DFT results

Within phonons at Γ and the response to a field (r2SCAN+rVV10), CdAs2 (cadmium diarsenide) (#33) (temperature: 300, bands: hse06, carriers: holes, doping: 19) is found to have a relative permittivity ε_r (static, AMSET input) of 12.4 and a polar phonon effective energy ħω_eff of 16 meV.

NaCeCu2Cl8 (#2) was studied in r2SCAN+U, where its electron effective mass along a direction 5° from [1−10] equals 7.3 m₀, its electron effective mass along a direction 23° from [110] equals 10 m₀ and its m_e* (16° from [001]) equals 29 m₀.

a film of PuBr3-type DyCl3 (001) on InSe (0001) [P63/mmc] was studied in r2SCAN+rVV10, where its interface separation energy equals 0.175 J m-2, its minimum distance across the interface d_min equals 3.55 Å and its interface dipole Δ equals -0.0148 eV.

Within r2SCAN + spin-orbit coupling, BaBi4O6Br2 (#139) (remark: The undoped crystal's own electrons and holes change the coefficient by 10 μV/K or more up to 10²¹ per cm³ at 300 K, up to 10²¹ at 600 K and up to 10²¹ at 900 K, and the second set's often at heavier doping and lower temperature too. Those values, of which some even have their sign reversed, hang on the overlap, and on giving electrons and holes the same relaxation time. r2SCAN can close a real gap) is found to have a 300 K conductivity-to-relaxation-time ratio (undoped) of 23 ×10¹⁸ per Ω m s, a 600 K conductivity-to-relaxation-time ratio (undoped) of 24 ×10¹⁸ per Ω m s and a 900 K conductivity-to-relaxation-time ratio (undoped) of 26 ×10¹⁸ per Ω m s.